Simulation summary

Task: estimate the HSE06+D3(BJ) result for ordered MoS0.5Se1.5 in C2/m.
Answer: conventional cell volume (24 atoms) 439.5 Å³ and volume per atom 18.31 Å³

Q: What does r²SCAN+rVV10 give for ScTaC in P3m1?
A: The volume of the unit cell (3 atoms) is 45.36 Å³.